Simulation summary

| compound | symmetry | method | result |
|---|---|---|---|
| cubic Pd7 Ta1 | Fm-3m | r2SCAN | unit-cell volume 484.1 Å³; number of atoms in the cell 32 |
| monoclinic Bi1 Cs1 P2 S6 | P2$_{1}$ | r2SCAN+rVV10 | unit-cell volume 526.0 Å³; number of atoms in the cell 20; volume per atom 26.30 Å³ |